First-principles data

r2SCAN predicts that intermetallic Nb2MnFe3 in P63/mmc, No. 194 has a net magnetic moment of 0.4 μB/atom. r2SCAN+rVV10 gives Ba6As2PS in P21/c, No. 14 a net magnetic moment of 0.1 μB/atom. r2SCAN+rVV10 predicts that strontium lanthanum ruthenium oxide (Sr2LaRu3O9) in P-3m1, No. 164 has a net magnetic moment of 0.3 μB/atom. PBEsol gives intermetallic Ni3InGa2 in P4/mmm, No. 123 a net magnetic moment of 0.0 μB/atom. HSE06+D3 gives hafnium bromide (HfBr2) in P63/mmc, No. 194 a net magnetic moment of 0.0 μB/atom. r2SCAN+U+rVV10 gives NaAgVBr6 in C2 a net magnetic moment of 0.1 μB/atom. r2SCAN+U+rVV10 predicts that rubidium cobalt chloride (RbCoCl3) in P63/mmc, No. 194 has a net magnetic moment of 0.0 μB/atom. HSE06 gives copper zinc oxide (Cu2ZnO4) in Fd-3m, No. 227 a net magnetic moment of 0.6 μB/atom. r2SCAN+rVV10 gives Bi2Mg10Te7 in Imm2 a net magnetic moment of 0.0 μB/atom. r2SCAN predicts that iron indium oxide (Fe2InO4) in P2/c, No. 13 has a net magnetic moment of 0.0 μB/atom. r2SCAN+U gives ordered W0.5Mo0.5O3 in Pnma, No. 62 a net magnetic moment of 0.0 μB/atom. r2SCAN predicts that intermetallic Hf2ReOs in Fm-3m, No. 225 has a net magnetic moment of 0.0 μB/atom.